Calculated properties

Crystal & Space group & System & Functional & Remark & Result \\
\hline
CrMo$_2$Pd$_4$Pt$_4$W & Pmm2 & - & MACE-MPA-0 (machine-learned potential) & - & transverse speed of sound in a polycrystal 2.644 km/s; elastic Debye temperature 354.7 K \\
In$_3$Mg & I4/mmm & using the TiIn$_3$ cell parameters & DFT-HSE06 & - & lowest optical phonon at the zone centre (negative if imaginary) 69.64 cm⁻¹ \\
Rb3Li3Sb2 & R-3m & - & r2SCAN+rVV10 & - & quadrupole coupling size (Sb) 17.1 MHz; highest NQR line (Sb) 5.14 MHz \\
GaI3 & P21/c & - & r2SCAN+rVV10 & - & hole mass (along b) 1.8 m_e; hole mass (at 4° from c) 1.8 m_e; hole mass (at 4° from the normal to the bc plane) 3.5 m_e \\
LiCdIn2Cl5 & Cmc21 & - & r2SCAN+rVV10 & - & computed band gap 2.3 eV \\
Cd$_2$Ir & Fm-3m & - & vdW-DF-C09 & - & computed band gap 0.0 eV \\
Bi$_3$Pd$_{12}$Zr & P4/mmm & neutral O at an interstitial site ($\mathrm{O_{i}}$), 32-atom cell, chemical potentials of the pure elements & DFT-HSE06 & doubtful: it includes the strain energy of another functional's geometry & formation energy -0.8 eV \\
Ba2CaTeO6 & Fm-3m & N on O's site & r2SCAN with HSE06 band edges & - & emission width at 300 K (electron capture at charge 0) 0.66 eV \\